Computed values

BiGaO3 (space group Pmc21, #26) by r2SCAN meta-GGA (remark: signs depend on the cell's orientation) -> ionic contribution to the electro-optic coefficient r51 12.5 pm/V, ionic contribution to the electro-optic coefficient r33 7.55 pm/V, ionic contribution to the electro-optic coefficient r42 1.84 pm/V, ionic contribution to the electro-optic coefficient r23 1.18 pm/V, ionic contribution to the electro-optic coefficient r13 1.74 pm/V
thallium iodate (space group R3m, #160) by r2SCAN meta-GGA (remark: signs depend on the cell's orientation) -> ionic contribution to the electro-optic coefficient r33 2.85 pm/V, ionic contribution to the electro-optic coefficient r51 -3.89 pm/V, ionic contribution to the electro-optic coefficient r22 -0.12 pm/V, ionic contribution to the electro-optic coefficient r13 -0.22 pm/V
Mg2VO3(PO4) (space group Cm, #8) by r2SCAN meta-GGA (remark: signs depend on the cell's orientation) -> ionic contribution to the electro-optic coefficient r11 -0.75 pm/V, ionic contribution to the electro-optic coefficient r13 1.10 pm/V, ionic contribution to the electro-optic coefficient r51 0.30 pm/V, ionic contribution to the electro-optic coefficient r31 1.52 pm/V, ionic contribution to the electro-optic coefficient r33 0.02 pm/V, ionic contribution to the electro-optic coefficient r21 1.22 pm/V
Zn2In2O5 (space group R3m) by r2SCAN meta-GGA (remark: signs depend on the cell's orientation) -> ionic contribution to the electro-optic coefficient r33 1.22 pm/V, ionic contribution to the electro-optic coefficient r22 -0.25 pm/V, ionic contribution to the electro-optic coefficient r13 0.48 pm/V, ionic contribution to the electro-optic coefficient r51 -0.02 pm/V
BiAuSeS (space group R3m) by r2SCAN and r2SCAN+rVV10 (remark: signs depend on the cell's orientation) -> ionic contribution to the electro-optic coefficient r22 -1.38 pm/V, ionic contribution to the electro-optic coefficient r13 -0.39 pm/V, ionic contribution to the electro-optic coefficient r33 0.05 pm/V, ionic contribution to the electro-optic coefficient r51 0.03 pm/V
W2MoS6 (space group P3m1, #156) by r2SCAN and r2SCAN+rVV10 (remark: signs depend on the cell's orientation) -> ionic contribution to the electro-optic coefficient r51 -0.01 pm/V, ionic contribution to the electro-optic coefficient r22 0.04 pm/V, ionic contribution to the electro-optic coefficient r33 -0.01 pm/V, ionic contribution to the electro-optic coefficient r13 0.00 pm/V
ZnBeS2 (space group Pmc21, #26) by r2SCAN meta-GGA (remark: signs depend on the cell's orientation) -> ionic contribution to the electro-optic coefficient r33 0.22 pm/V, ionic contribution to the electro-optic coefficient r23 0.04 pm/V, ionic contribution to the electro-optic coefficient r42 -0.02 pm/V, ionic contribution to the electro-optic coefficient r51 0.04 pm/V, ionic contribution to the electro-optic coefficient r13 -0.11 pm/V
Mg3HgO4 (space group Pmn21, #31) by r2SCAN meta-GGA (remark: signs depend on the cell's orientation) -> ionic contribution to the electro-optic coefficient r33 2.80 pm/V, ionic contribution to the electro-optic coefficient r13 -0.93 pm/V, ionic contribution to the electro-optic coefficient r23 -0.85 pm/V, ionic contribution to the electro-optic coefficient r42 -0.81 pm/V, ionic contribution to the electro-optic coefficient r51 -0.62 pm/V
Y3ScO6 (space group Cmc21) by r2SCAN meta-GGA (remark: signs depend on the cell's orientation) -> ionic contribution to the electro-optic coefficient r33 3.47 pm/V, ionic contribution to the electro-optic coefficient r13 -1.97 pm/V, ionic contribution to the electro-optic coefficient r51 -0.46 pm/V, ionic contribution to the electro-optic coefficient r42 -0.48 pm/V, ionic contribution to the electro-optic coefficient r23 -0.43 pm/V
YIn(AsO4)2 (space group I-4m2, #119) by r2SCAN meta-GGA (remark: signs depend on the cell's orientation) -> ionic contribution to the electro-optic coefficient r13 0.24 pm/V, ionic contribution to the electro-optic coefficient r51 -0.35 pm/V
Zn2GeTe4 (space group I-42m, #121) by r2SCAN and r2SCAN+rVV10 (remark: signs depend on the cell's orientation) -> ionic contribution to the electro-optic coefficient r41 0.04 pm/V, ionic contribution to the electro-optic coefficient r63 -0.45 pm/V
germanium ditelluride (space group I-42d, #122) by r2SCAN and r2SCAN+rVV10 (remark: signs depend on the cell's orientation) -> ionic contribution to the electro-optic coefficient r41 -6.26 pm/V, ionic contribution to the electro-optic coefficient r63 -0.30 pm/V
Pb2(BO3)Br (space group P321, #150) by r2SCAN meta-GGA (remark: signs depend on the cell's orientation) -> ionic contribution to the electro-optic coefficient r11 1.80 pm/V, ionic contribution to the electro-optic coefficient r41 0.36 pm/V
BiB2O4F (space group P32, #145) by r2SCAN meta-GGA (remark: signs depend on the cell's orientation) -> ionic contribution to the electro-optic coefficient r33 3.35 pm/V, ionic contribution to the electro-optic coefficient r22 1.31 pm/V, ionic contribution to the electro-optic coefficient r51 1.34 pm/V, ionic contribution to the electro-optic coefficient r13 1.30 pm/V, ionic contribution to the electro-optic coefficient r41 -0.11 pm/V, ionic contribution to the electro-optic coefficient r11 0.12 pm/V
Cs4Au6S5 (space group P31m) by r2SCAN and r2SCAN+rVV10 (remark: signs depend on the cell's orientation) -> ionic contribution to the electro-optic coefficient r33 -0.66 pm/V, ionic contribution to the electro-optic coefficient r13 0.10 pm/V, ionic contribution to the electro-optic coefficient r11 0.02 pm/V, ionic contribution to the electro-optic coefficient r51 -0.60 pm/V
RbLiCrO4 (space group P31c, #159) by r2SCAN meta-GGA (remark: signs depend on the cell's orientation) -> ionic contribution to the electro-optic coefficient r33 -1.15 pm/V, ionic contribution to the electro-optic coefficient r51 0.31 pm/V, ionic contribution to the electro-optic coefficient r11 -0.06 pm/V, ionic contribution to the electro-optic coefficient r13 0.06 pm/V
Ge5Si11 (space group P1, #1) by r2SCAN meta-GGA (remark: signs depend on the cell's orientation) -> ionic contribution to the electro-optic coefficient r33 0.00 pm/V, ionic contribution to the electro-optic coefficient r53 0.00 pm/V, ionic contribution to the electro-optic coefficient r31 0.00 pm/V, ionic contribution to the electro-optic coefficient r61 0.00 pm/V, ionic contribution to the electro-optic coefficient r12 0.00 pm/V, ionic contribution to the electro-optic coefficient r22 0.00 pm/V
Y2Ag2Te3Se (space group Cm, #8) by r2SCAN and r2SCAN+rVV10 (remark: signs depend on the cell's orientation) -> ionic contribution to the electro-optic coefficient r33 -1.25 pm/V, ionic contribution to the electro-optic coefficient r11 0.74 pm/V, ionic contribution to the electro-optic coefficient r51 -0.72 pm/V, ionic contribution to the electro-optic coefficient r53 -0.32 pm/V, ionic contribution to the electro-optic coefficient r31 -0.24 pm/V, ionic contribution to the electro-optic coefficient r23 -0.50 pm/V